Calculations on TiCu3Al2 (P63/mmc) with r²SCAN yield an energy above hull (E_hull) of 43 meV/atom, a cohesive energy per atom of 4.20 eV/atom, a density of states at the Fermi level of 0.50 per eV per atom, a bare Sommerfeld coefficient of 7.14 mJ/(mol K²) and a density ρ of 6.00 g/cc.
Calculations on Ti2MoCo (Fm-3m, No. 225) with PBEsol+DMFT yield a γ of 12.596 mJ/(mol K²).
Calculations on PtSc6Se5 (C2/m, No. 12) with r²SCAN yield an energy above hull (E_hull) of 2 meV/atom, a cohesive energy per atom of 5.29 eV/atom, a density of states at the Fermi level of 0.25 per eV per atom, a bare Sommerfeld coefficient of 7.2 mJ/(mol K²), a density ρ of 5.72 g/cc and a formation energy with SOC of -1.748 eV/atom.
With PBEsol+DMFT, we obtain for TaV2 (Cmmm, No. 65) (-0.8% [100] uniaxial strain) a γ of 14.790 mJ/(mol K²).
With r²SCAN, we obtain for SrAg2Zn2 (I4/mmm) an energy above hull (E_hull) of 36 meV/atom, a cohesive energy per atom of 2.31 eV/atom, a density of states at the Fermi level of 0.45 per eV per atom, a bare Sommerfeld coefficient of 5.25 mJ/(mol K²) and a density ρ of 6.67 g/cc.
Calculations on HfNb11(010) (Cmmm, No. 65) (d_slab = 7.0 Å) with PBEsol+DMFT yield a γ of 42.12 mJ/(mol K²).
Calculations on Ca2Pd5InAl2 (P4/mbm, No. 127) with r²SCAN yield an energy above hull (E_hull) of 64 meV/atom, a cohesive energy per atom of 4.19 eV/atom, a density of states at the Fermi level of 0.36 per eV per atom, a bare Sommerfeld coefficient of 8.5 mJ/(mol K²) and a density ρ of 7.12 g/cc.
Calculations on AgS (C2/c, No. 15) with r²SCAN yield an energy above hull (E_hull) of 60 meV/atom, a cohesive energy per atom of 2.96 eV/atom, a density of states at the Fermi level of 0.36 per eV per atom, a bare Sommerfeld coefficient of 1.72 mJ/(mol K²) and a density ρ of 5.83 g/cc.
With PBEsol+DMFT, we obtain for ZrTi (P-3m1, No. 164) (superlattice period 4 + 4) a γ of 5.052 mJ/(mol K²).
Calculations on NaCuSe (P4/nmm, No. 129) with r²SCAN yield a lattice vibrational entropy at 50 K of 20.1 J/(mol K), a lattice vibrational entropy at 100 K of 50.7 J/(mol K), a lattice vibrational entropy at 200 K of 95.1 J/(mol K), a lattice vibrational entropy at 298 K of 123.3 J/(mol K), a lattice vibrational entropy at 600 K of 174.9 J/(mol K) and a lattice vibrational entropy at 1000 K of 212.7 J/(mol K).
With r²SCAN, we obtain for Sc6GeAs2S3 (C2/m) an energy above hull (E_hull) of 12 meV/atom, a cohesive energy per atom of 5.32 eV/atom, a density of states at the Fermi level of 0.29 per eV per atom, a bare Sommerfeld coefficient of 8.2 mJ/(mol K²) and a density ρ of 4.23 g/cc.
Calculations on V6Au2CN (P4/mmm, No. 123) with r²SCAN yield an energy above hull (E_hull) of 1 meV/atom, a cohesive energy per atom of 5.29 eV/atom, a density of states at the Fermi level of 0.42 per eV per atom, a bare Sommerfeld coefficient of 10.0 mJ/(mol K²), a density ρ of 9.40 g/cc and a formation energy with SOC of -0.585 eV/atom.